First-principles data

orthorhombic CsAlMnO4 [#44] was studied in PBE+U, where its unit cell volume equals 523.3 Å³ and its number of formula units Z equals 4. cubic SrTiO3 [Pm-3m] was studied in MACE-MPA-0+D3(BJ) (machine-learned potential), where its unit cell volume (Z = 1) equals 60.12 Å³. Within r²SCAN, tetragonal LaCuAl3 [#107] is found to have a cell volume V (Z = 2) of 196.0 Å³. NaMn2F7 [Cmmm] was studied in PBE+U, where its volume of the conventional unit cell equals 281.4 Å³ and its number of atoms in the cell equals 20. tetragonal In2SeCl4 [#139] was studied in PBEsol, where its cell volume (Z = 2) equals 410.1 Å³. rhombohedral InGa3BAs5 [#160] was studied in HSE03, where its unit-cell volume (hexagonal axes) equals 666.1 Å³, its number of formula units Z equals 3 and its volume per atom equals 22.20 Å³. Within PBEsol, ZnAg2Sn [Fm-3m] is found to have a volume of the unit cell of 292.0 Å³ and a number of atoms in the cell of 16. Within rev-vdW-DF2, hexagonal LuHCl2 [#194] is found to have a unit cell volume (8 atoms) of 147.8 Å³.